Computed values

Task: estimate the r2SCAN result for the Mg-Au-Zn compound Mg3Au4Zn4 (Immm, No. 71).
Answer: number of 5d electrons per gold atom in filled states 9.8, centre of gravity of the occupied Au 5d states with respect to the Fermi energy -5.15 eV, number of 3d electrons per zinc atom in filled states 10 and centre of gravity of the occupied Zn 3d states with respect to the Fermi energy -7.56 eV